Simulation summary

- In3Al3PAs5 [No. 156]: PET-OMAD-S (machine-learned potential) cell volume 300.2 Å³, number of atoms in the cell 12
- Au4Pd3 [No. 139]: hybrid DFT (HSE06) cell volume 229.8 Å³, number of formula units Z 2, volume per atom 16.41 Å³
- Al2NP [No. 26]: DFT (r2SCAN) cell volume 117.6 Å³, number of formula units Z 2
- GeTe (germanium telluride) [No. 187]: DFT (PBEsol) cell volume 51.10 Å³, number of formula units Z 1
- Ti2PdSi3 [No. 21]: DFT (r2SCAN) cell volume (24 atoms) 349.0 Å³, volume per atom 14.54 Å³
- Y2Zr2O7 (yttrium zirconate) [No. 12]: PET-OMAD-S+D3(BJ) (machine-learned potential) cell volume (22 atoms) 345.8 Å³, volume per atom 15.72 Å³
- HfZr2TiO8 [No. 82]: MACE-MPA-0 (machine-learned potential) cell volume 273.3 Å³, number of formula units Z 2
- V2Co3Ni3 [Pmmm]: DFT (PBEsol) cell volume 84.57 Å³, number of atoms in the cell 8
- ThClF3 [Pnma]: r2SCAN+rVV10 cell volume 314.8 Å³, number of formula units Z 4
- NiUO4 [No. 74]: r2SCAN+U cell volume (Z = 4) 290.9 Å³, volume per atom 12.12 Å³
- Mg3CdO4 [No. 221]: DFT (PBEsol) cell volume 85.81 Å³, number of formula units Z 1, volume per atom 10.73 Å³
- Co2ZnAs [Fm-3m]: DFT (PBE) cell volume (16 atoms) 195.6 Å³, volume per atom 12.22 Å³
- MgZnO2 [No. 156]: DFT (PBEsol) cell volume 47.31 Å³, number of formula units Z 1
- Pb3SnTe4 [No. 123]: PET-OMAD-S (machine-learned potential) cell volume (8 atoms) 263.0 Å³
- ScAlO3 (scandium aluminate) [No. 161]: MACE-MPA-0+D3(BJ) (machine-learned potential) cell volume (hexagonal axes) 293.7 Å³, number of atoms in the cell 30
- GaTi4Ge2SbO16 [Pmma]: r2SCAN+rVV10 cell volume 492.5 Å³, number of atoms in the cell 48
- ScGe2NbO6 [No. 38]: DFT (r2SCAN) cell volume (Z = 2) 272.1 Å³
- Ni9CuAg2 [No. 12]: HSEsol (remark: doubtful: the cell isn't fully relaxed) cell volume (Z = 2) 286.9 Å³
- gamma-molybdenum monocarbide [No. 187]: TM cell volume 20.56 Å³, number of atoms in the cell 2
- Mg3Zn4S7 [No. 160]: PET-OMat-S (machine-learned potential) cell volume (hexagonal axes, Z = 3) 898.7 Å³
- K3AsI [No. 194]: r2SCAN+rVV10 cell volume (Z = 2) 406.2 Å³, volume per atom 40.62 Å³
- CoCuAl [No. 74]: DFT (PBEsol) cell volume 146.5 Å³, number of atoms in the cell 12
- ScMoCr4 [No. 216]: DFT (r2SCAN) cell volume (24 atoms) 327.4 Å³
- YGaOSe2 [No. 129]: MACE-MPA-0 (machine-learned potential) cell volume (10 atoms) 197.6 Å³
- LaCoGe [No. 129]: DFT (PBEsol) cell volume (Z = 2) 119.0 Å³
- Sr3PbBa2B2N6 [I4mm]: PET-MAD-S 1.6 (machine-learned potential) cell volume (28 atoms) 526.5 Å³
- BaNaN [No. 107]: OFR2 cell volume 118.6 Å³, number of atoms in the cell 6
- TiNbC [Cm]: SevenNet-0 (machine-learned potential) cell volume (Z = 6) 248.7 Å³
- L21 Ru2MnGe: PET-OMat (a learned potential that was trained on PBE), at its own relaxed structure and not DFT's cell volume (16 atoms) 216.2 Å³
- InCl3 (indium(III) chloride) [No. 12]: DFT-LDA cell volume 398.6 Å³, number of formula units Z 4
- Fe5Co2Pt2Ni [No. 123]: SevenNet-l3i5 (machine-learned potential) (remark: doubtful: it relaxed to a cell whose proportions differ from the given one's by over 8%) cell volume 123.2 Å³, number of formula units Z 1
- CrW3C2N2 [No. 156]: DFT (PBEsol) cell volume 77.05 Å³, number of formula units Z 1